At the r²SCAN level, the 193Ir Mössbauer spectrum of RhIrPt$_2$ (space group #160) shows a δ(Ir) relative to metallic Ir of 0.10 mm/s. According to r²SCAN, the 193Ir Mössbauer spectrum of Na$_2$Li$_3$IrO$_6$ (space group #12) has a δ(Ir) relative to metallic Ir of 1.66 mm/s. According to r²SCAN, the 193Ir Mössbauer spectrum of Dy$_5$Ir$_4$Si$_{10}$ (space group #127) has a δ(Ir) relative to metallic Ir of 0.52 mm/s. At the r²SCAN level, the 193Ir Mössbauer spectrum of EuIr4In2Ge4 (space group I-42m) shows a δ(Ir) relative to metallic Ir of -0.36 mm/s. At the r²SCAN level, the 193Ir Mössbauer spectrum of LaIr (space group P63/mmc) shows a δ(Ir) relative to metallic Ir of 2.31 mm/s. According to r²SCAN, the 193Ir Mössbauer spectrum of V$_4$IrGaC$_2$ (space group #187) has a δ(Ir) relative to metallic Ir of 0.55 mm/s. According to r²SCAN, the 193Ir Mössbauer spectrum of RuIr (space group #187) has a δ(Ir) relative to metallic Ir of 0.55 mm/s. At the r²SCAN level, the 193Ir Mössbauer spectrum of RhIr$_4$ (space group #87) shows a δ(Ir) relative to metallic Ir of 0.19 mm/s. According to r²SCAN, the 193Ir Mössbauer spectrum of IrPt$_2$Zn$_5$ (space group #139) has a δ(Ir) relative to metallic Ir of -0.45 mm/s. At the r2SCAN+rVV10 level, the 193Ir Mössbauer spectrum of La$_8$IrAs$_3$Te$_4$ (space group #166) shows a δ(Ir) relative to metallic Ir of 3.48 mm/s.